{"compound": "H3NiO7STb", "space_group": "Pnma", "method": "r2SCAN+U", "unit-cell volume [Å³]": 521.6, "number of formula units Z": 4}
{"compound": "CrB-type vanadium monoboride", "method": "PET-MAD-S 1.6 (machine-learned potential)", "cell volume V (8 atoms) [Å³]": 72.02}
{"compound": "GaPt2Ti3", "space_group": "P4/mmm", "method": "r2SCAN+SOC", "cell volume (Z = 1) [Å³]": 91.84}
{"compound": "FePt2Pd6", "space_group": "C2/m", "method": "MACE-MPA-0 (machine-learned potential)", "cell volume V (18 atoms) [Å³]": 272.1, "volume per atom [Å³]": 15.12}
{"compound": "AlAs2Ga", "space_group": "P3m1", "method": "RPBE", "volume of the unit cell (8 atoms) [Å³]": 196.8, "volume per atom [Å³]": 24.60}
{"compound": "RbCrTeS", "space_group": "Cm", "method": "PET-OMat-S (machine-learned potential)", "cell volume V [Å³]": 644.4, "number of atoms in the cell": 24}
{"compound": "WNbS2Se2", "space_group": "P-6m2", "method": "rVV10", "unit cell volume (6 atoms) [Å³]": 124.0}
{"compound": "Hf2O8TiZr", "space_group": "Pmm2", "method": "GGA-PBE", "conventional cell volume [Å³]": 240.7, "number of formula units Z": 1, "volume per atom [Å³]": 20.06}
{"compound": "cubic nickel diphosphide", "method": "PET-MAD-S 1.6 (machine-learned potential)", "volume of the conventional unit cell [Å³]": 161.7, "number of atoms in the cell": 12, "volume per atom [Å³]": 13.48}
{"compound": "BeSe2Zn", "space_group": "I-42d", "method": "r²SCAN", "conventional cell volume [Å³]": 316.2, "number of atoms in the cell": 16}
{"compound": "CaIrMnSi2", "space_group": "I-4m2", "method": "HSE", "unit cell volume (Z = 2) [Å³]": 168.1}
{"compound": "Be2MgSe6Zn3", "space_group": "P31m", "method": "PET-OMat-S+D3(BJ) (machine-learned potential)", "volume of the unit cell [Å³]": 251.8, "number of atoms in the cell": 12}
{"compound": "AlAsInSb", "space_group": "P2221", "method": "HSEsol", "conventional cell volume [Å³]": 223.6, "number of atoms in the cell": 8, "volume per atom [Å³]": 27.95}
{"compound": "MnPSr", "space_group": "P4/nmm", "method": "r²SCAN", "remark": "doubtful", "unit cell volume [Å³]": 135.7, "number of atoms in the cell": 6, "volume per atom [Å³]": 22.61}
{"compound": "Al2InN3", "space_group": "P3m1", "method": "MACE-MPA-0 (machine-learned potential)", "unit cell volume [Å³]": 73.38, "number of atoms in the cell": 6, "volume per atom [Å³]": 12.23}
{"compound": "LuSi (lutetium monosilicide)", "space_group": "Cmcm", "method": "r²SCAN", "cell volume (Z = 4) [Å³]": 158.7}
{"compound": "CoInSr", "space_group": "Pnma", "method": "GGA-PBEsol", "volume of the unit cell (Z = 4) [Å³]": 264.9, "volume per atom [Å³]": 22.07}
{"compound": "MgZn6S7", "space_group": "R3m", "method": "r²SCAN", "volume of the unit cell (hexagonal axes) [Å³]": 838.1, "number of formula units Z": 3}
{"compound": "Cd3In2Zn", "space_group": "P4/mmm", "method": "r²SCAN", "unit cell volume (6 atoms) [Å³]": 131.5, "volume per atom [Å³]": 21.91}
{"compound": "TiNb3C2", "space_group": "Pm", "method": "r2SCAN+rVV10", "unit cell volume (6 atoms) [Å³]": 82.26}
{"compound": "CaHfO3", "space_group": "Imma", "method": "vdW-DF-cx", "volume of the conventional unit cell (20 atoms) [Å³]": 257.0}
{"compound": "Al5CrFe3Ni", "space_group": "P4mm", "method": "r²SCAN", "unit cell volume (10 atoms) [Å³]": 124.5, "volume per atom [Å³]": 12.45}
{"compound": "Ag2Br6CsLa", "space_group": "C2/m", "method": "r2SCAN+rVV10", "volume of the unit cell (20 atoms) [Å³]": 738.6, "volume per atom [Å³]": 36.93}
{"compound": "B2 nitinol", "space_group": "Pm-3m", "method": "vdW-DF2", "cell volume [Å³]": 28.80, "number of atoms in the cell": 2}
{"compound": "O6SbYZn2", "space_group": "R3", "method": "r²SCAN", "cell volume (hexagonal axes) [Å³]": 349.2, "number of formula units Z": 3, "volume per atom [Å³]": 11.64}
{"compound": "Al4As5Ga", "space_group": "I-4", "method": "PET-MAD-S 1.6 (machine-learned potential)", "cell volume [Å³]": 458.1, "number of formula units Z": 2}
{"compound": "Rb6Pb6Ti4Si2O21", "space_group": "P-31m", "method": "r²SCAN", "cell volume V (Z = 1) [Å³]": 739.4, "volume per atom [Å³]": 18.96}
{"compound": "Ag (silver)", "method": "r²SCAN", "unit cell volume (4 atoms) [Å³]": 69.22}
{"compound": "Al2Li2O10Si3", "space_group": "P3121", "method": "r²SCAN", "unit cell volume [Å³]": 649.7, "number of atoms in the cell": 51}
{"compound": "PdCuSb2", "space_group": "P-3m1", "method": "vdW-DF2", "unit cell volume [Å³]": 92.81, "number of atoms in the cell": 4, "volume per atom [Å³]": 23.20}
{"compound": "Au4Si3Sr2Zn", "space_group": "P-4m2", "method": "r²SCAN", "cell volume [Å³]": 201.1, "number of atoms in the cell": 10}
{"compound": "Lu2O4Pd", "space_group": "P21/c", "method": "r²SCAN", "volume of the unit cell [Å³]": 185.2, "number of atoms in the cell": 14}